DFT results

TiNbPt₆ [P4/mmm] was studied in DFT-r2SCAN, where its mean Bader basin volume (Ti) equals 9.0 Å³, its mean Bader basin volume (Nb) equals 11.7 Å³ and its mean Bader basin volume (Pt) equals 17.1 Å³.

Yb5Co4Ge10 [P4/mbm] was studied in DFT-r2SCAN, where its net magnetic moment equals 0.00 μB per atom.

Ga4As3N [P-43m] was studied in DFT-r2SCAN, where its net magnetic moment equals 0.00 μB per atom.

Within DFT-r2SCAN, AgSbTeO₆ [P-31c] (at 600 K) is found to have a lattice thermal conductivity within one 100 nm grain (a) of 2.6 W/(m K), a lattice thermal conductivity within one 100 nm grain (b) of 2.6 W/(m K) and a lattice thermal conductivity within one 100 nm grain (c) of 0.54 W/(m K).